DFT results

r2SCAN predicts that CaC2-type lutetium dicarbide has a unit-cell volume (Z = 2) of 76.20 Å³.